Computed values

## Nb3Mo3Si2 (R32)
r2SCAN results
unscreened plasma energy of free electrons: 3.25 eV
lowest plasmon: 20.89 eV
sunlight absorbed by an opaque piece: 38 %
daylight through a 10 nm film: 13 %
width of hyperbolic range: 0.00 eV
mean interband ε2 from 800 to 2500 nm: 57

## orthorhombic Mg₄ZnSe₅ (Cmc2₁)
HSEsol results
calculated least direct gap: 3.27 eV
calculated band gap with spin-orbit coupling: 3.14 eV
density: 3.68 g/cm³
energy above competing phases: 28 meV/atom

## hexagonal BaMg₆Ag₄ (P-6m2)
r2SCAN results
superconducting temperature at other mu star (0.10): 0.93 K
superconducting temperature at other mu star (0.16): 0.23 K

## NaHoSe2 (R-3m), electrons
HSE06 results
highest power factor over relaxation time (300 K): 12 ×10¹⁰ W/(m K² s)
highest power factor over relaxation time (600 K): 33 ×10¹⁰ W/(m K² s)
highest power factor over relaxation time (900 K): 61 ×10¹⁰ W/(m K² s)

## CuPt-ordered InGaP₂ (R3m)
r2SCAN results
mean electron mass: 0.12 electron masses
expt.: InGaP2 (partially ordered, R3m): electron mass = 0.08 m_e (film, from linear shift of interface free-electron to acceptor line in GaAs/InGaP2 heterostructure, magneto-photoluminescence)

## a-Zr₀.₉Sr₀.₁O₁.₉/ML MoTe₂
r2SCAN results
remark: a learned potential made the glass; this method failed its lab check
insulator density: 5.159 g/cm³
insulator's optical permittivity: 4.342

## triclinic Ge₃Si₁₃ (P1), Hᵢ center, at the allowed chemical potentials that minimize its formation energy
r²SCAN with HSE06 band edges results
formation energy with Fermi level in mid gap: 2.13 eV

## monoclinic RbCrI₃ (C2/m)
PBEsol results
largest spin moment on one atom: 3.719 μB

## monoclinic K₂SmTbO₄ (P2/m)
r2SCAN results
volume: 17 Å³ per atom

## tetragonal MgCdGe₂P₄ (I-4)
r2SCAN results
energy of formation: -0.3 eV per atom

## tetragonal Nb₂CoRh (P4/mmm)
r2SCAN results
absorption of a small sphere in water (400 to 700 nm): 11 μm²/μm³
absorption of a small sphere in water (700 to 1350 nm): 4.0 μm²/μm³

## hexagonal La₃IrIn₅ (P-62m)
r2SCAN results
remark: metallic, and in good metals electrons carry most of the heat
bulk over shear modulus: 1.70
longitudinal sound speed: 3.77 km/s
transverse sound speed: 2.17 km/s
mean sound speed: 2.41 km/s
Debye temperature: 239 K
minimum lattice thermal conductivity: 0.50 W/(m K)

## orthorhombic ZrCuAl (Imma)
r2SCAN results
volume: 16 Å³ per atom

## monoclinic NdBiHf₂O₇ (Cc)
HSE06 results
remark: 4f levels left out
calculated band gap: 5.0 eV

## triclinic K₂MnGeCl₆ (P-1)
HSE06 results
sizes of the largest moments within atomic spheres (Mn): 4.46 μB

## tetragonal elemental iodine (I4/mmm), external pressure of 2 GPa
r²SCAN+D3(BJ) results
change in volume: -8.944 %

## monoclinic Tl₅NpSe₄ (C2/m)
r²SCAN+rVV10 results
nearest neighbours (Np–Se): 2.93 Å
nearest neighbours (Tl–Se): 2.93 Å

## orthorhombic barium manganese trioxide (Pnma), temperature: 300
r2SCAN results
share of the heat-carrying phonons' scattering that is by four-phonon collisions at 300 K by the Boltzmann equation in r2SCAN: 14.7 %
free path beyond which half of the heat is carried at 300 K by the Boltzmann equation in r2SCAN: 24.5 nm

## trigonal Mg₂Pd (P-3m1)
r2SCAN results
lattice constant a: 4.580 Å
lattice constant c: 5.729 Å
density: 4.948 g/cm³
mean distance to the nearest neighbour: 2.748 Å

## monoclinic BiSn₄Te₂Se (P2/m)
r²SCAN+rVV10 results
plasma frequency: 4.40 eV
rms Fermi velocity: 7.30 ×10⁵ m/s
resistivity times mean free path: 20.4 ×10⁻¹⁶ Ω m²
lowest plasma frequency: 4.37 eV
highest plasma frequency: 4.44 eV
resistivity times mean free path along best axis: 19.4 ×10⁻¹⁶ Ω m²

## SmCo3Ga2 (P6/mmm)
r2SCAN results
mean Bader charge (Sm): 1.47 e
mean Bader charge (Co): -0.39 e
mean Bader charge (Ga): -0.15 e

## rhombohedral Rb₃CeSc₃Se₈ (R-3m)
r²SCAN+rVV10 results
electron density of states mass: 30 m_e
effective density of conduction states at 300 K: 4.1e+21 per cm³
distance to the next conduction band: 0.18 eV
hole mass: 1.0 m_e
hole density of states mass: 2.5 m_e
effective density of valence states at 300 K: 9.8e+19 per cm³

## tetragonal PdPt₃Zn₄ (I4/mmm)
r2SCAN results
calculated band gap: 0.0 eV

## tetragonal CaZrPt₂ (P4/mmm)
r2SCAN results
states at the Fermi level: 0.57 per eV per atom